DFT results

FeTi₃S₆ [R3̄]; r2SCAN meta-GGA; ΔE_hull 0.0 meV per atom; atomization energy per atom 5.04 eV/atom; total DOS at the Fermi energy 0.35 per eV per atom; band value of the electronic specific heat coefficient 8.4 mJ/(mol K²); theoretical density 3.70 g/cc [experiment: Fe0.3333TiS2 (alloy): Sommerfeld coefficient = 30 mJ/(mol K²)]
LiYb₂Pt₂ [Immm]; r2SCAN meta-GGA; ΔE_hull 0.0 meV per atom; atomization energy per atom 4.41 eV/atom; total DOS at the Fermi energy 1.72 per eV per atom; band value of the electronic specific heat coefficient 20.30 mJ/(mol K²); theoretical density 12.27 g/cc; formation energy E_f calculated with spin–orbit coupling (SOC) -1.013 eV/atom